Calculated properties

[DFT-LDA] MoCoGe4 in Pmc21, no. 26, neutral Mo_i, 24-atom supercell, referenced to the pure elements (remark: doubtful: it includes the strain energy of another functional's geometry): formation energy = 2.37 eV
[r²SCAN] ZrTaMo2 in Imm2, no. 44: product of resistivity and electron mean free path along the least favourable axis = 13.9 ×10⁻¹⁶ Ω m²
[r2SCAN+rVV10] F-43m GaN(111)A on 4H SiC(0001)B: shortest nearest-neighbor distance across the interface = 1.88 Å
[r2SCAN+rVV10] MgAl2Te3Se in P1, no. 1, T/K = 600: κ_L,a = 2.4 W/(m·K), κ_L along b = 2.5 W/(m·K), lattice thermal conductivity along the c axis = 3.0 W/(m·K)
[r2SCAN + SOC] Cu2ZnSnTe2Se2 in Fmm2, no. 42 (remark: The undoped crystal's own electrons and holes change the coefficient by 10 μV/K or more up to 10²⁰ per cm³ at 300 K, up to 10²⁰ at 600 K and up to 10²¹ at 900 K, and the second set's often at heavier doping and lower temperature too. Those values hang on the overlap, and on giving electrons and holes the same relaxation time. r2SCAN can close a real gap. HSE06 gives these bands a gap of 0.19 eV): intrinsic electrical conductivity in the c direction divided by the relaxation time at room temperature = 6.1 ×10¹⁸ per Ω m s, intrinsic electrical conductivity in the c direction divided by the relaxation time at 600 K = 7.3 ×10¹⁸ per Ω m s, intrinsic electrical conductivity in the c direction divided by the relaxation time at 900 K = 9.2 ×10¹⁸ per Ω m s
[r2SCAN+U] SrFe2(SO3)4 in P2/m, no. 10, T/K = 300: single-grain lattice thermal conductivity κ_l (a axis, 100 nm grain) = 1.9 W/(m·K), intragrain lattice thermal conductivity along b for a grain size of 100 nm = 3.8 W/(m·K), grain-interior phonon thermal conductivity parallel to c at 100 nm grain size = 1.8 W/(m·K)
[r²SCAN] Tl2AgF7 in Cmmm: mean atomic volume = 15.8 Å³ per atom
[r2SCAN+U] TiV3O8 in P1, no. 1, T/K = 600: phonon frequency at 50% of cumulative κ_lat (grain size 100 nm) = 101 1/cm, phonon frequency at 90% of cumulative κ_lat (grain size 100 nm) = 347 1/cm
[HSE] Au6Sn2Bi3Sb in Amm2, no. 38, ε_[001] = -1.6%, uniaxial: calculated band gap = 0.00 eV
[r²SCAN] ordered Mg0.75Zn0.25Pd in I4/mmm, no. 139: d_NN(Mg–Pd) = 2.68 Å, d_NN(Pd–Zn) = 2.68 Å
[r²SCAN] Sr3Sn2 in P43212: conduction-band effective mass parallel to the ab plane = 0.50 m_e, effective mass of electrons along the crystallographic c axis = 0.59 m_e
[r2SCAN+rVV10] Zr3PbC in Cmcm, no. 63: magnetic moment per atom = 0.00 μB per atom